[DFT-PBEsol] ordered Mg0.25Zn0.75S (space group R3m): unit cell volume (hexagonal axes) = 480.0 Å³, number of atoms in the cell = 24
[PET-MAD-S 1.6+D3(BJ) (machine-learned potential)] In3AlGa2N6 (space group Cm): unit cell volume = 313.5 Å³, number of formula units Z = 2
[DFT-PBE] ordered Sn0.25Ge0.5Si1.25C (space group Pm): unit-cell volume = 171.7 Å³, number of atoms in the cell = 12
[DFT-r2SCAN] Li2SOH2 (space group Pmn21): volume of the unit cell = 132.1 Å³, number of formula units Z = 2, volume per atom = 11.01 Å³
[bond-order (force field)] 2H-GaAs: unit cell volume = 90.85 Å³, number of atoms in the cell = 4
[DFT-r2SCAN] SrO2 (space group Immm): unit cell volume (Z = 8) = 364.6 Å³
[DFT-HSE06] MoCu2 (space group I4/mmm): unit cell volume (Z = 2) = 78.16 Å³, volume per atom = 13.03 Å³
[SevenNet-l3i5 (machine-learned potential)] Sr2TiZrO6 (space group I4/m): cell volume = 266.1 Å³, number of formula units Z = 2